DFT results

We ran r2SCAN shifted to the HSE06 gap on Y2O2(O2) (C2/m) and found that its photon energy at which the direct absorption coefficient reaches 1 μm⁻¹ is 5.93 eV, its calculated absorption onset energy minus bandgap is 0.19 eV, its photon energy at which the direct absorption coefficient reaches 10 μm⁻¹ is 6.10 eV, its direct absorption coefficient at 589 nm is 0.00 per μm and its limiting efficiency of a 0.5-micrometre-thick solar cell based on the direct absorption spectrum is 0.0 %. When RhIr2Sn4 (C2/m) is calculated with DFT-r2SCAN, the dNN(Ir–Sn) is 2.59 angstrom and the dNN(Rh–Sn) is 2.64 angstrom. When CsY6Bi2Te5 (P3m1) is calculated with DFT-r2SCAN, the magnetic moment per atom is 0.00 Bohr magnetons per atom. When VWO5 (Cm) is calculated with DFT-r2SCAN, the maximum local spin moment is 0.931 μ_B.